Computed values

## La₅MgZn₆ in Immm, no. 71
r2SCAN results
K0: 45 GPa

## Co₂Si₂TaV in Pmc2₁, no. 26
r2SCAN results
K0: 241 GPa

## OSc₂Si₂Y₂ in I4/mmm, no. 139
r2SCAN results
K0: 100 GPa

## P₂RhTi₆ in P6̄2m, no. 189
r2SCAN results
K0: 159 GPa

## Ag₂ScSi₂ in I4/mmm, no. 139
PBEsol results
K0: 117 GPa